DFT results

* AgIr2Y5 (space group #140): r²SCAN real part of the dielectric function at 633 nm -5.4, imaginary dielectric function ε2(633 nm) 17
* AgSnSr (space group #44): r²SCAN G 28.6 GPa, E-modulus 71.3 GPa, Poisson's ratio ν 0.25, calculated density 6.38 g/cc, K 44.9 GPa, universal anisotropy index A^U 0.38
* Bi2Li2RbSbSe3Te3 (space group #160), no spin: r²SCAN+rVV10 calculated density 5.67 g/cc, E_coh 2.96 eV atom⁻¹, electronic DOS g(EF) 0.119 per eV per atom
* AsC2Sc4 (space group #63), (001) facet, outermost layer a half layer of ScAs, subsurface Sc: r²SCAN mean tensile surface stress (τ11 + τ22)/2 0.5 N/m
* AgHfInS4 (space group #91): r²SCAN+rVV10 enthalpy of formation -1.09 eV atom⁻¹
* S5Sn2 (space group #12): PET-MAD-S 1.6 (machine-learned potential) V/N 28.1 Å3/atom
* K9Sm3Si12O32F2 (space group P-1): r²SCAN main component Vzz of the EFG tensor at F 0.59 ×10²¹ V/m², EFG asymmetry parameter η at the F site 0.81
* La2PtSe (space group #194): r²SCAN+rVV10 ε2 at 0.5 eV excluding the intraband (Drude) term 81, ε2 at 0.75 eV excluding the intraband (Drude) term 28, ε2 at 1 eV excluding the intraband (Drude) term 14, ε2 at 1.25 eV excluding the intraband (Drude) term 12, ε2 at 1.5 eV excluding the intraband (Drude) term 11, ε2 at 2 eV excluding the intraband (Drude) term 6.1
* Ne (space group Fm-3m): HSE06+D3 CBM effective mass 0.76 m_0 [measured: Ne (solid, Fm-3m): electron mass 0.5 m_e (from Wannier series of CH3I impurity, impurity exciton spectra)]
* AgO8ScW2 (space group #15), at 300 K: r²SCAN lattice contribution to the thermal conductivity 3.5 W/m·K, lattice thermal conductivity without isotope scattering 3.5 W/m·K, κL at 100 nm grain size 2.8 W/m·K, lattice thermal diffusivity (D_lat) 1.4 mm²/s, heat capacity at constant volume (Cv) 2.54 MJ/(m³ K), heat-capacity-weighted relative anharmonic linewidth (% of phonon frequency) 2.2
* B2Ba2O6V (space group #12): HSE maximum absolute local magnetic moment on V (atomic-sphere integration) 2.29 μB
* BiS2Tl (space group #166), neutral bismuth-site vacancy (VBi): r²SCAN vacancy-induced Δμ_tot 0.00 μB